DFT results

We ran MACE-MPA-0 (machine-learned potential) on L12 Ni<sub>3</sub>In (uniaxial strain ∥ [001]: +2.4%, transverse dimensions constant) and found that its frequency of the lowest Γ-point optical mode (negative values denote imaginary frequencies) is 102.3 cm^-1.
We ran DFT (r2SCAN) on Ba<sub>2</sub>NiCuN [P4/mmm] and found that its number of electrons in occupied 5p states per Ba atom is 6.0, its occupied Ba 5p band center relative to the Fermi level is -13.92 eV, its number of electrons in occupied 3d states per Ni atom is 8.6, its occupied Ni 3d band center relative to the Fermi level is -2.33 eV, its number of electrons in occupied 3d states per Cu atom is 9.9 and its occupied Cu 3d band center relative to the Fermi level is -2.91 eV.
We ran HSE06 + SOC on electron carriers in Ag<sub>2</sub>BeSnSe<sub>4</sub> [I-4] and found that its maximum PF/τ at 300 K is 2.6 ×10¹⁰ W/(m K² s), its maximum PF/τ at 600 K is 8.9 ×10¹⁰ W/(m K² s) and its maximum PF/τ at 900 K is 17 ×10¹⁰ W/(m K² s).
We ran r2SCAN + SOC on Mo<sub>2</sub>Co<sub>3</sub>Rh<sub>3</sub> [P-6m2] and found that its m<sub>orb</sub>(Co) for M ∥ c is 0.075 μ_B, its m<sub>orb</sub>(Rh) for M ∥ c is 0.006 μ_B and its orbital contribution to the Co magnetic moment with spins oriented along the a axis is 0.059 μ_B.
We ran PET-OMAD-S (machine-learned potential) on B<sub>4</sub>P<sub>2</sub>NSb [P3m1] and found that its frequency of the lowest Γ-point optical mode (negative values denote imaginary frequencies) is 83.16 cm^-1.
We ran r2SCAN+rVV10 on Mo2Sb3P2 [Pmmm] and found that its enthalpy of formation is -0.24 eV per atom.
When rock-salt PaAs is calculated with DFT (r2SCAN), the density ρ is 10.52 g/cc, the energy relative to the most stable decomposition products is -166 meV per atom, the E<sub>coh</sub> per atom is 5.83 eV per atom and the electronic density of states at the Fermi level N(E<sub>F</sub>) is 0.82 per eV per atom.
When SrCu<sub>3</sub>Ti<sub>4</sub>O<sub>12</sub> [Im-3] is calculated with r2SCAN shifted to the HSE06 gap, the threshold energy for direct absorption of 10 per micrometer is 3.62 eV, the direct-transition absorption coefficient α(589 nm) is 0.00 per μm and the photovoltaic efficiency limit of a 0.5 μm film from direct optical transitions is 1.2 %.
When FrGdCdTe<sub>3</sub> [Cmcm] is calculated with r2SCAN+rVV10, the Bader partial charge averaged over Fr sites is 0.79 e, the Bader partial charge averaged over Gd sites is 1.77 e, the Bader partial charge averaged over Cd sites is 0.48 e and the Bader partial charge averaged over Te sites is -1.01 e.
We ran r2SCAN + SOC on hole carriers in Ba<sub>3</sub>Ir(CN)<sub>3</sub> [P6<sub>3</sub>/m] (remark: The undoped crystal's own electrons and holes change the coefficient by 10 μV/K or more up to 10¹⁸ per cm³ at 600 K and up to 10¹⁹ at 900 K, and the second set's often at heavier doping and lower temperature too. Those values, of which some even have their sign reversed, hang on the gap, and on giving electrons and holes the same relaxation time. r2SCAN usually makes a gap too narrow. HSE06 gives these bands a gap of 1.15 eV) and found that its maximum PF/τ at 300 K is 18 ×10¹⁰ W/(m K² s), its maximum PF/τ at 600 K is 27 ×10¹⁰ W/(m K² s) and its maximum PF/τ at 900 K is 31 ×10¹⁰ W/(m K² s).
When In<sub>2</sub>SiS<sub>3</sub> [P-1] (gap: G0W0, wavelength: 589, thickness: 500) is calculated with r2SCAN with independent particles and G0W0's gap, at long wavelengths, the static refractive index in the independent-particle approximation is 2.71 and the independent-particle birefringence Δn in the long-wavelength limit is 0.208.
We ran DFT (r2SCAN) on perovskite GdInO<sub>3</sub> (temperature: 300 K) and found that its median phonon MFP for thermal transport is 2.9 nm, its median velocity of the phonons responsible for heat conduction is 2.3 km/s and its median lifetime of heat-carrying phonons is 1.4 ps.
We ran hybrid DFT (HSE06) on the (21-30) surface of 6H-ZnS [P63mc] (ending in half a plane of ZnS over ZnS, from the bulk band edges) and found that its surface IP is 6.80 eV. In the lab, ZnS (phase not stated) shows a surface ionisation energy of 7.5 eV (photothreshold).
We ran r2SCAN+rVV10 on Y4AgBiS8 [R3m] and found that its V<sub>zz</sub>(Ag) is -1.06 ×10²¹ V/m², its Ag-site field-gradient asymmetry parameter is 0.00, its V<sub>zz</sub>(Bi) is -1.40 ×10²¹ V/m², its Bi-site field-gradient asymmetry parameter is 0.00, its absolute value of the nuclear quadrupole coupling constant of bismuth is 14.2 MHz and its Bi NQR frequency ν<sub>NQR</sub> (highest line) is 2.37 MHz.
When C<sub>63</sub>Si<sub>16</sub>H<sub>14</sub>N<sub>7</sub> glass (2.438 g/cm3) is calculated with r2SCAN+rVV10 (remark: a learned potential made the glass), the pressure P is 3.0 GPa.
We ran r2SCAN+rVV10 on Rb<sub>2</sub>AgAlSb<sub>2</sub> [Ibam] and found that its density ρ is 4.85 g/cc and its E<sub>coh</sub> per atom is 2.80 eV per atom.
When Ta<sub>4</sub>Nb<sub>3</sub>Mo<sub>4</sub> [C2/m] is calculated with DFT (r2SCAN), the number of electrons in occupied 5d states per Ta atom is 3.9, the occupied Ta 5d band center relative to the Fermi level is -1.97 eV, the number of electrons in occupied 4d states per Nb atom is 4.2, the occupied Nb 4d band center relative to the Fermi level is -1.98 eV, the number of electrons in occupied 4d states per Mo atom is 5.2 and the occupied Mo 4d band center relative to the Fermi level is -2.06 eV.
When Pr<sub>2</sub>ThS<sub>5</sub> [Pnma] is calculated with r2SCAN shifted to the HSE06 gap (remark: 4f levels left out), the calculated absorption onset relative to the band gap is 0.54 eV, the threshold energy for direct absorption of 10 per micrometer is 3.64 eV, the direct-transition absorption coefficient α(589 nm) is 0.00 per μm and the photovoltaic efficiency limit of a 0.5 μm film from direct optical transitions is 9.0 %.
We ran r2SCAN+U on kanonaite (MnAlSiO<sub>5</sub>) and found that its Bader volume averaged over Mn sites is 7.9 Å^3, its Bader volume averaged over Al sites is 3.5 Å^3, its Bader volume averaged over Si sites is 2.8 Å^3 and its Bader volume averaged over O sites is 14.9 Å^3.
When C<sub>12</sub>H<sub>9</sub>NO<sub>4</sub> [P-1] is calculated with r2SCAN+rVV10, the hole mass m<sub>h</sub> at 3 degrees from [01−1] is 11 m_0 and the hole mass m<sub>h</sub> at 25 degrees from [1−1−1] is 48 m_0.
We ran r2SCAN+rVV10 on CsNa<sub>2</sub>SbS<sub>4</sub> [I-42m] and found that its number of electrons in occupied 5p states per Cs atom is 6.0, its occupied Cs 5p band center relative to the valence band maximum is -6.73 eV, its number of electrons in occupied 5s states per Sb atom is 1.3, its occupied Sb 5s band center relative to the valence band maximum is -10.08 eV, its number of electrons in occupied 5p states per Sb atom is 2.5 and its number of electrons in occupied 3p states per S atom is 4.9.
We ran r2SCAN+rVV10+SOC on WMo<sub>2</sub>STe<sub>3</sub>Se<sub>2</sub> [Cm] and found that its hole conductivity effective mass (directional harmonic mean) is 1.171 m_0.
When ScTiCoRu [F-43m] is calculated with DFT (r2SCAN), the real part of the dielectric function at 633 nm is 12 and the imaginary part of the relative permittivity at 633 nm is 23.
We ran DFT (r2SCAN) on Ca<sub>3</sub>GaAl [Cmcm] and found that its Im ε<sub>inter</sub> at ħω = 0.5 eV is 37, its Im ε<sub>inter</sub> at ħω = 0.75 eV is 30, its Im ε<sub>inter</sub> at ħω = 1 eV is 21, its Im ε<sub>inter</sub> at ħω = 1.25 eV is 22, its Im ε<sub>inter</sub> at ħω = 1.5 eV is 16 and its Im ε<sub>inter</sub> at ħω = 2 eV is 11.
When CoSi<sub>2</sub> (111) grown on Ag<sub>2</sub>GeS<sub>3</sub> (010) is calculated with r2SCAN+rVV10, the shortest film–substrate distance is 2.19 Å and the interface dipole Δ is 0.39 eV.
When the Cd<sub>5</sub>OS<sub>4</sub>(100) surface [I-4m2] (8.1 Å thick film) is calculated with SevenNet-0 (machine-learned potential) (remark: doubtful: the cells may differ in a second way, such as a distortion that only some of them made, so their differences needn't come from the stated change), the γ<sub>surf</sub> is 0.35 J m⁻².
When the Pt<sub>3</sub>Sn (111)/NaF (001) interface is calculated with r2SCAN+rVV10 with HSE06 band edges, the n-type Schottky barrier height is 4.19 eV.
When a slab model of the (110) surface of Hf<sub>3</sub>RuPd<sub>2</sub> (around 9 Å in thickness) is calculated with DFT (LDA), the electronic density of states near the Fermi level (within about 0.2 eV) is 0.730 states/eV per atom.
When AlOCl [Pmmn] is calculated with r2SCAN+rVV10, the RMS atomic displacement (Al, a axis, 298 K) is 0.067 Å, the r.m.s. amplitude of vibration of aluminum parallel to the b axis at 298 K is 0.062 Å, the square root of the c-axis mean-square displacement (MSD) of Al at 298 K is 0.096 Å, the RMS atomic displacement (O, a axis, 298 K) is 0.072 Å, the r.m.s. amplitude of vibration of oxygen parallel to the b axis at 298 K is 0.060 Å and the square root of the c-axis mean-square displacement (MSD) of O at 298 K is 0.097 Å.
When FeHfZrS<sub>5</sub> [Pc] is calculated with r2SCAN+rVV10, the density ρ is 4.68 g/cc, the energy relative to the most stable decomposition products is 9 meV per atom, the E<sub>coh</sub> per atom is 5.60 eV per atom and the electronic density of states at the Fermi level N(E<sub>F</sub>) is 0.10 per eV per atom.
When C<sub>6</sub>H<sub>16</sub>CaN<sub>14</sub>O<sub>10</sub> [P-1] is calculated with r2SCAN+rVV10, the electron effective mass m<sub>n</sub>* (density of states) is 16 m_0, the effective density of states for electrons at T = 300 K is 1.7e+21 per cm³, the ΔE to next CB is 1.99 eV, the valence-band hole effective mass is 2.8 m_0, the effective hole mass for density of states calculations is 3.7 m_0 and the effective density of states for holes at T = 300 K is 1.8e+20 per cm³.
When γ-CuBr [F-43m] is calculated with OFR2, the G (polycrystalline average) is 11.2 GPa, the E (polycrystalline average) is 31.5 GPa, the isotropic Poisson ratio ν is 0.408, the elastic stiffness c11 is 65.2 GPa, the elastic stiffness c12 is 52.8 GPa and the elastic stiffness c13 is 52.8 GPa. Experimentally, CuBr (F-43m) has a C11 of 43.5 GPa and a C12 of 34.9 GPa.